r2SCAN+rVV10 run on HgZnSe2 (R3m) finished: magnetic moment = 0.00 μB/formula unit
r2SCAN run on Mo₂Co₃Rh₃ (Pm) finished: magnetic moment = 0.00 μB/formula unit
PBE+U run on Gd₂Ru₄Ge₅ (Cmcm) finished: magnetic moment = 0.00 μB/formula unit
r2SCAN run on BaPdTeO₆ (P312) finished: magnetic moment = 0.00 μB/formula unit
MVS run on FeCu₃C₆N₆ (P3̄1m) (remark: another spin order may be lower) finished: magnetic moment = 1.00 μB/formula unit
PBE run on MgCo₆Ga₆ (P6/mmm) finished: magnetic moment = 0.00 μB/formula unit
r2SCAN+rVV10 run on CsPd₂In₉ (P6/mmm) finished: magnetic moment = 0.00 μB/formula unit
optB86b-vdW run on TiSb2H (R3m) finished: magnetic moment = 0.00 μB/formula unit
r2SCAN run on Gd₆IrO₁₂ (R3̄) finished: magnetic moment = 0.00 μB/formula unit
RPBE run on pyrolusite (manganese(IV) oxide) finished: magnetic moment = 0.00 μB/formula unit
r2SCAN run on Ba₃HfNb₄O₁₅ (P4bm) finished: magnetic moment = 0.00 μB/formula unit
vdW-DF-C09 run on CoCr₂Se₄ (C2/m) (remark: other calculations of this phase find no net moment) finished: magnetic moment = 6.93 μB/formula unit
r2SCAN run on MoCuSi₂ (Cm) finished: magnetic moment = 0.00 μB/formula unit
HSE06 run on ZrW2O8 (C2/c) finished: magnetic moment = 0.00 μB/formula unit
r2SCAN run on AgTiF₆ (P1̄) finished: magnetic moment = 0.00 μB/formula unit
r2SCAN run on MnGe (P213) finished: magnetic moment = 0.00 μB/formula unit
r2SCAN+rVV10 run on Ag2Bi2NpS6 (C2/m) finished: magnetic moment = 0.00 μB/formula unit
r2SCAN run on ScPb (I4₁/amd) finished: magnetic moment = 0.00 μB/formula unit
r2SCANh run on Ag₁₆Al₁₅BSe₈S₂₄ (P1) finished: magnetic moment = 0.00 μB/formula unit
r2SCAN run on CaScC (R3m) finished: magnetic moment = 0.00 μB/formula unit
r2SCAN run on Sr₂Cu₂In (Immm) finished: magnetic moment = 0.00 μB/formula unit
PBE0 run on PbFe₂TiO₆ (R3) finished: magnetic moment = 0.00 μB/formula unit
r2SCAN run on CoRh₂Se₄ (C2/m) (remark: other calculations of this phase find no net moment) finished: magnetic moment = 1.80 μB/formula unit
r2SCAN+rVV10 run on CuAu₆Al₂ (Fmmm) finished: magnetic moment = 0.00 μB/formula unit
PBEsol run on cubic CdO2 (Pa-3) finished: magnetic moment = 0.00 μB/formula unit
r2SCAN run on Ag₄P₂O₇ (P1) finished: magnetic moment = 0.00 μB/formula unit
WC run on V₂Pd₃Au₃ (Fmmm) (remark: another spin order may be lower) finished: magnetic moment = 5.20 μB/formula unit
r2SCAN+rVV10 run on GeIrSe (Pbca) finished: magnetic moment = 0.00 μB/formula unit
r2SCAN run on CaRhH₃ (Pm3̄m) finished: magnetic moment = 0.00 μB/formula unit
r2SCAN+rVV10 run on TaNBr (Pmmn) finished: magnetic moment = 0.00 μB/formula unit
r2SCAN run on KMn₂P₂ (I4/mmm) finished: magnetic moment = 0.00 μB/formula unit
r2SCAN run on RhCdH (P4/mmm) finished: magnetic moment = 0.00 μB/formula unit